DFT results

formula & space group & theory & result \\
\hline
trigonal SrPb2Te3 & P-3m1, No. 164 & DFT-HSE06 & conventional cell volume 214.5 Å³; number of formula units Z 1; volume per atom 35.76 Å³ \\
monoclinic In3AlGaSbAs4 & Cm, No. 8 & DFT-PBEsol & unit cell volume 540.5 Å³; number of formula units Z 2 \\